First-principles data

Ni₃As in P6₃/mmc
functional: SevenNet-l3i5 (machine-learned potential)
unit cell volume: 92.51 Å³
number of formula units Z: 2

indium monofluoride (InF) in Fm3̄m
functional: rVV10
unit cell volume (Z = 4): 168.7 Å³

B1 strontium selenide
functional: r2SCAN+rVV10
unit cell volume (8 atoms): 243.3 Å³
volume per atom: 30.41 Å³

GeSi₄ in C2/m
functional: DFT (LDA)
unit cell volume: 406.3 Å³
number of formula units Z: 4

ordered Ba₀.₅Ca₀.₅ZrO₃ in P4/mmm
functional: DFT-PBEsol
unit cell volume (10 atoms): 142.4 Å³

Mg₇Tl in P6̄m2
functional: DFT-HSE06
unit cell volume (8 atoms): 182.9 Å³

TiNbWN₃ in Imm2
functional: TPSS
unit cell volume (Z = 2): 123.2 Å³

BaYCu₂O₅ in P4/mmm
functional: DFT-r2SCAN
unit cell volume: 111.7 Å³
number of atoms in the cell: 9